Computed values

rhombohedral ordered Ga0.5Al0.5P (space group R3m) by r²SCAN -> mean linear thermal expansion (1000 K) 5.6 ppm/K, mean linear thermal expansion (1300 K) 5.7 ppm/K
δ-tungsten carbide by r²SCAN -> mean linear thermal expansion (100 K) 1.3 ppm/K, mean linear thermal expansion (200 K) 2.6 ppm/K, mean linear thermal expansion (300 K) 3.6 ppm/K, mean linear thermal expansion (400 K) 4.1 ppm/K, mean linear thermal expansion (500 K) 4.5 ppm/K, mean linear thermal expansion (700 K) 4.8 ppm/K [measured: linear thermal expansion coefficient = 5 10⁻⁶/K (approximate)]
orthorhombic antiperovskite Ba3SiO by r2SCAN+rVV10 -> mean linear thermal expansion (100 K) 8.4 ppm/K, mean linear thermal expansion (200 K) 11.3 ppm/K, mean linear thermal expansion (300 K) 12.0 ppm/K, mean linear thermal expansion (400 K) 12.3 ppm/K, mean linear thermal expansion (500 K) 12.5 ppm/K, mean linear thermal expansion (700 K) 12.6 ppm/K
orthorhombic BaCuTe2O7 (space group Ama2) by r²SCAN -> mean linear thermal expansion (1000 K) 11.6 ppm/K
benitoite-type BaSnSi3O9 by r²SCAN -> mean linear thermal expansion (200 K) 1.8 ppm/K, mean linear thermal expansion (300 K) 2.6 ppm/K, mean linear thermal expansion (400 K) 3.2 ppm/K, mean linear thermal expansion (500 K) 3.6 ppm/K, mean linear thermal expansion (700 K) 4.0 ppm/K, mean linear thermal expansion (1000 K) 4.3 ppm/K
alpha-ZnP2O6 (space group C2/c) by r²SCAN -> mean linear thermal expansion (100 K) 4.0 ppm/K, mean linear thermal expansion (200 K) 6.3 ppm/K, mean linear thermal expansion (300 K) 7.3 ppm/K, mean linear thermal expansion (400 K) 8.0 ppm/K, mean linear thermal expansion (500 K) 8.4 ppm/K, mean linear thermal expansion (700 K) 8.8 ppm/K [measured: ZnP2O6 (amorphous): linear thermal expansion coefficient = 7.3 10⁻⁶/K (glass, below glass transition, heated at 5 K/min)]
cubic Mn2Co21B6 (space group Fm-3m) by r²SCAN -> mean linear thermal expansion (1000 K) 14.0 ppm/K, mean linear thermal expansion (1300 K) 14.0 ppm/K
YB4 (space group P4/mbm) by r²SCAN -> mean linear thermal expansion (1000 K) 8.5 ppm/K, mean linear thermal expansion (1300 K) 8.7 ppm/K